formula; symmetry; theory; result
Cd4HgS5; Imm2, No. 44; HSE06; "unit cell volume (20 atoms) 513.0 Å³; volume per atom 25.65 Å³"
wurtzite aluminum arsenide; P63mc, No. 186; TPSS; "conventional cell volume 92.99 Å³; number of formula units Z 2; volume per atom 23.25 Å³"
WGeSi2O8; C2/m, No. 12; PBEsol; "cell volume V (24 atoms) 221.0 Å³; volume per atom 9.207 Å³"
Ca3LaAl8; P3m1; r²SCAN+SOC; "conventional cell volume 258.6 Å³; number of atoms in the cell 12"
Fe3Pt; Pm-3n, No. 223; r2SCAN; volume of the unit cell (Z = 2) 105.4 Å³
SrEuS2; R-3m, No. 166; r²SCAN+rVV10; "volume of the conventional unit cell (hexagonal axes, Z = 3) 313.6 Å³; volume per atom 26.13 Å³"
Ta2Nb3Os4; I4/mmm, No. 139; r2SCAN; "conventional cell volume 295.2 Å³; number of atoms in the cell 18"
Pt3Sn2; Pnma, No. 62; r2SCAN; "unit cell volume 375.0 Å³; number of atoms in the cell 20"